DFT results

[r2SCAN] tetragonal Fe4Ge7Hf4 (space group I4/mmm, #139): magnetic moment per formula unit = 0.00 μB
[HSE06] LuWO4 (space group P-1): magnetic moment per formula unit = 0.00 μB
[PW91] tetragonal copper iron diselenide (CuFeSe2) (space group P-42m, #111) (remark: not the ground state): magnetic moment per formula unit = 2.34 μB
[r2SCAN] orthorhombic Ba4Nb14O23 (space group Cmmm, #65): magnetic moment per formula unit = 0.00 μB
[r²SCAN+rVV10] CaRhSn2 (space group Cmcm): magnetic moment per formula unit = 0.00 μB
[r2SCAN] orthorhombic HgMg2 (space group Pmma, #51): magnetic moment per formula unit = 0.00 μB
[r2SCAN] monoclinic CrInS2 (space group Cm, #8): magnetic moment per formula unit = 0.00 μB
[r²SCAN+rVV10] tetragonal Ba2Cd2HNd2 (space group I-4, #82) (remark: 4f moments left out; the magnetic order is undecided): magnetic moment per formula unit = 1.13 μB
[r²SCAN+rVV10] trigonal Al3IrTe6 (space group P-31c, #163): magnetic moment per formula unit = 0.00 μB
[OFR2] trigonal Cr2N5TiW2 (space group P3m1, #156) (remark: another spin order may be lower): magnetic moment per formula unit = 2.16 μB
[r²SCAN+U] hexagonal NaO8U3 (space group P-62m, #189): magnetic moment per formula unit = 0.00 μB
[r2SCAN] cubic Be6GeO12Si4 (space group I-43m, #217): magnetic moment per formula unit = 0.00 μB
[r2SCAN] tetragonal FeIn2Mn (space group P4/mmm, #123) (remark: other calculations of this phase find no net moment): magnetic moment per formula unit = 6.14 μB
[AM05] LiNiBr4 (space group I-4): magnetic moment per formula unit = 0.00 μB
[PBE+U] orthorhombic Fe2GeO (space group Cmmm, #65) (remark: doubtful: it relaxed to a cell whose proportions differ from the given one's by over 8%; another spin order may be lower): magnetic moment per formula unit = 7.33 μB
[r²SCAN+rVV10] NaHg2O2I (space group P6222): magnetic moment per formula unit = 0.00 μB
[r2SCAN] rhombohedral BInO2 (space group R3, #146): magnetic moment per formula unit = 0.00 μB
[r2SCAN] Zr8O3N (space group C2/m): magnetic moment per formula unit = 0.00 μB
[r²SCAN+rVV10] monoclinic Br4I2Rb2Tc (space group C2/m, #12): magnetic moment per formula unit = 0.00 μB
[r²SCAN+rVV10] tetragonal Bi3Mo15Sn2 (space group P4/mmm, #123): magnetic moment per formula unit = 0.00 μB
[r2SCAN] tetragonal In2ScZr (space group P4/mmm, #123) (remark: the magnetic order is undecided): magnetic moment per formula unit = 0.55 μB
[HSE06] hexagonal AlCuGa2O5 (space group P-6m2, #187): magnetic moment per formula unit = 0.00 μB
[r²SCAN+rVV10] orthorhombic CaMnOS (space group Cmc21, #36) (remark: not the ground state): magnetic moment per formula unit = 5.0 μB
[r²SCAN+U] monoclinic Br6CsFeMo (space group C2, #5): magnetic moment per formula unit = 0.00 μB
[r²SCAN+rVV10] rhombohedral Fe2NaO6Os (space group R3, #146): magnetic moment per formula unit = 7.0 μB
[r²SCANh] cubic PRhSe (space group P213, #198): magnetic moment per formula unit = 0.00 μB
[r2SCAN] hexagonal B2Ca7 (space group P63/m, #176): magnetic moment per formula unit = 0.00 μB
[r2SCAN] tetragonal O4PtTc (space group I41md, #109): magnetic moment per formula unit = 0.00 μB
[r2SCAN] Ni2CuSb (space group Fm-3m): magnetic moment per formula unit = 0.00 μB
[r2SCAN] tetragonal As2CrMn2O2Sr2 (space group I4/mmm, #139): magnetic moment per formula unit = 0.00 μB
[r²SCAN+rVV10] orthorhombic magnesium tellurite molybdate (MgMoTeO6) (space group P21212, #18): magnetic moment per formula unit = 0.00 μB
[r2SCAN] VWFe2 (space group P4/mmm): magnetic moment per formula unit = 3.17 μB